Computed values

compound; symmetry; case; measured; method; remark; result
4H-SiC; P63mc; (P_Si–Sc_Si) defect complex; -; r2SCAN; -; transition level above valence band (+1/0) -0.08 eV
stannite CuZn2GaSe4; I-42m; Li on Zn's site; -; r2SCAN with HSE06 band edges; -; "transition level above valence band (0/-1) 0.06 eV; transition level below conduction band (0/-1) 1.74 eV"
LiTbSe2; R-3m; point defect Mg_Li; -; r2SCAN with HSE06 band edges; "further charges may be stable; 4f levels left out"; "transition level above valence band (+1/0) 2.29 eV; transition level below conduction band (+1/0) 0.02 eV"
tetragonal BaSnF4; -; point defect Va_F, 2c site (0.25, 0.25, 0.81); -; DD-RSH-CAM; -; "transition level above valence band (+1/0) 4.62 eV; transition level below conduction band (+1/0) 1.14 eV; transition level above valence band (0/-1) 5.11 eV; transition level below conduction band (0/-1) 0.64 eV"
amorphous Ga2O3; -; I on O's site, mean over sites; -; HSE06; "this method failed its lab check; a learned potential made the glass; often metastable; the carrier often lies away from the defect"; "transition level above valence band (+1/-1) 3.85 eV; transition level below conduction band (+1/-1) -0.10 eV"
HgCd3S4; P-43m; Cd vacancy; -; HSE06; further charges may be stable; "transition level above valence band (+4/+2) 0.36 eV; transition level below conduction band (+4/+2) 1.30 eV; transition level above valence band (+2/0) 0.67 eV; transition level below conduction band (+2/0) 0.99 eV; transition level above valence band (0/-2) 1.04 eV; transition level below conduction band (0/-2) 0.62 eV"
Ruddlesden-Popper SrLa2Al2O7; -; point defect Mg_Al; -; r2SCAN with HSE06 band edges; further charges may be stable; "transition level above valence band (0/-1) 0.90 eV; transition level below conduction band (0/-1) 3.48 eV"
ordered ZnSe0.5S0.5; R3m; point defect Se_i; -; r2SCAN with HSE06 band edges; -; transition level above valence band (+1/0) 0.38 eV
Cu2MgSiSeS3; Cm; point defect Va_Si; -; HSE06; -; "transition level above valence band (-3/-4) 2.31 eV; transition level below conduction band (-3/-4) 0.38 eV"
Cu2CdSnTe2S2; Fmm2; point defect F_S; -; r2SCAN+rVV10 with HSE06 band edges; further charges may be stable; "transition level above valence band (+1/-1) 0.30 eV; transition level below conduction band (+1/-1) 0.27 eV"
Mg2(SeO3)F2; Pnma; point defect Al_Mg; -; r2SCAN with HSE06 band edges; -; "transition level above valence band (+1/0) 4.60 eV; transition level below conduction band (+1/0) 2.21 eV; transition level above valence band (0/-1) 4.87 eV; transition level below conduction band (0/-1) 1.94 eV; transition level above valence band (-1/-3) 5.85 eV; transition level below conduction band (-1/-3) 0.96 eV"
monoclinic ZrO2; P21/c; (Hf_Zr–Si_Zr) defect complex; -; r2SCAN; some electrons of Hf_Zr–Si_Zr(-2) may be the host's own; transition level above valence band (-1/-2) 4.20 eV
Ti2SnO6; P-31m; Nb on Ti's site; -; HSE06; -; "transition level above valence band (+1/0) 3.47 eV; transition level below conduction band (+1/0) 0.00 eV"
rock-salt AlN; -; point defect Mg_Al; "AlN (P63mc): defect level above the valence band 630 meV (for Mg, acceptor, activation energy); AlN (phase not stated): defect level above the valence band 0.5 eV (for Mg, 10 K, acceptor, approximate, photoluminescence)"; DD-RSH-CAM; -; "transition level above valence band (0/-1) 0.05 eV; transition level below conduction band (0/-1) 6.72 eV"
diamond cubic Si; Fd-3m; B on Si's site next to interstitial C; -; HSE06; -; "transition level above valence band (+1/0) 0.15 eV; transition level below conduction band (+1/0) 1.00 eV; transition level above valence band (0/-1) 1.13 eV; transition level below conduction band (0/-1) 0.01 eV"
BaCaMgSbP; Cmc21; point defect O_Sb; -; r2SCAN+rVV10 with HSE06 band edges; -; "transition level above valence band (+1/0) 1.20 eV; transition level below conduction band (+1/0) 0.10 eV"
HgZn2Se3; Cc; point defect Se_Hg; -; HSE06; -; "transition level above valence band (+2/+1) 0.11 eV; transition level below conduction band (+2/+1) 1.32 eV; transition level above valence band (+1/0) 0.35 eV; transition level below conduction band (+1/0) 1.09 eV"
stannite Cu2HgSiTe4; I-42m; Hg on Cu's site; -; r2SCAN+rVV10 with HSE06 band edges; -; "transition level above valence band (+1/0) 0.84 eV; transition level below conduction band (+1/0) 0.01 eV"
CaF2; Fm-3m; point defect La_Ca; -; PBE0; -; transition level above valence band (+1/0) 9.01 eV
Bi2Mg4O9; P-3c1; Bi on Mg's site, site 4d at 1/3 2/3 0.02; -; DD-RSH-CAM; further charges may be stable; "transition level above valence band (+3/+2) 2.30 eV; transition level below conduction band (+3/+2) 1.70 eV; transition level above valence band (+2/+1) 2.41 eV; transition level below conduction band (+2/+1) 1.59 eV; transition level above valence band (+1/0) 3.96 eV; transition level below conduction band (+1/0) 0.04 eV"
CaAl4O7; C2/c; point defect N_O, at (0.19, 0.44, 0.08), Wyckoff 8f; -; r2SCAN with HSE06 band edges; -; "transition level above valence band (0/-1) 2.37 eV; transition level below conduction band (0/-1) 3.46 eV"
MgSe2O5; Pbcn; point defect C_O, 4c site (0, 0.43, 0.25); -; r2SCAN with HSE06 band edges; further charges may be stable; "transition level above valence band (+2/+1) 1.24 eV; transition level below conduction band (+2/+1) 3.15 eV; transition level above valence band (+1/0) 2.27 eV; transition level below conduction band (+1/0) 2.12 eV; transition level above valence band (0/-2) 2.53 eV; transition level below conduction band (0/-2) 1.87 eV"
ordered Hf0.5Zr0.5O2; Pc; (La_Hf–Mg_Hf) defect complex, alloy with ordered site occupancy; -; PBE0; the host may rearrange around La_Hf–Mg_Hf(+1); transition level above valence band (+1/0) 0.95 eV
diamond (C); -; (Al_C–O_C) defect complex; -; r2SCAN; -; "transition level above valence band (+1/0) 0.53 eV; transition level above valence band (0/-1) 2.54 eV; transition level above valence band (-1/-2) 3.90 eV"
SrCuSbOSe2; P21/m; N on O's site; -; r2SCAN with HSE06 band edges; -; "transition level above valence band (0/-1) 0.06 eV; transition level below conduction band (0/-1) 1.81 eV"
Y2Se3; Fddd; point defect Br_Se, 16e (0.37, 0.12, 0.12); -; HSE06; -; "transition level above valence band (+1/0) 2.05 eV; transition level below conduction band (+1/0) 0.03 eV"
SrTiO3; P4mm; point defect Nb_Ti; -; DD-RSH-CAM; By its imaginary polar vibration the perfect crystal would distort at 0 K, and these numbers are for the undistorted form; "transition level above valence band (+1/0) 4.32 eV; transition level below conduction band (+1/0) 0.00 eV"
beta-Si3N4; -; point defect Ir_Si; -; r2SCAN with HSE06 band edges; -; "transition level above valence band (-1/-2) 4.06 eV; transition level below conduction band (-1/-2) 1.71 eV; transition level above valence band (-2/-3) 4.34 eV; transition level below conduction band (-2/-3) 1.42 eV"
Ba3(PO4)2; R-3m; Cl on O's site, site 6c at 0 0 0.33; -; r2SCAN with HSE06 band edges; further charges may be stable; "transition level above valence band (+1/-1) 4.58 eV; transition level below conduction band (+1/-1) 2.42 eV"
NaBS2; R-3c; Si on B's site; -; HSE06; -; "transition level above valence band (+1/0) 1.95 eV; transition level below conduction band (+1/0) 1.55 eV; transition level above valence band (0/-1) 2.13 eV; transition level below conduction band (0/-1) 1.36 eV"
As2Se3; Pnma; point defect Se_As, 4c site (0.37, 0.25, 0.96); -; DD-RSH-CAM; The perfect crystal gains by a distortion that a defect or a carrier set off in another calculation, so it is probably unstable at 0 K, and these numbers are for the undistorted form; "transition level above valence band (+1/-1) 0.75 eV; transition level below conduction band (+1/-1) 0.46 eV"
Th2S5; Pbcn; point defect H_i; -; r2SCAN with HSE06 band edges; -; "transition level above valence band (+1/-1) 1.90 eV; transition level below conduction band (+1/-1) 0.84 eV"